Simulation summary

PET-OMat-S (machine-learned potential) run on monoclinic Ca4TaNbN6 (#5) finished: bulk modulus = 118 GPa
r²SCAN run on orthorhombic La5In2Si (#55) finished: bulk modulus = 44 GPa
PET-OMat-S (machine-learned potential) run on hexagonal LuIn3C3 (#194) finished: bulk modulus = 106 GPa
PET-OMat-S (machine-learned potential) run on tetragonal CaNb2Ru3 (#123) finished: bulk modulus = 152 GPa
r²SCAN run on monoclinic Sc2Ti4Al3N3 (#15) finished: bulk modulus = 144 GPa
r²SCAN run on orthorhombic CuGa2Al6 (#71) finished: bulk modulus = 82 GPa
r²SCAN+U run on rhombohedral MgMnGa2O6 (#146) finished: bulk modulus = 206 GPa
r²SCAN run on orthorhombic AuIn (#63) finished: bulk modulus = 83 GPa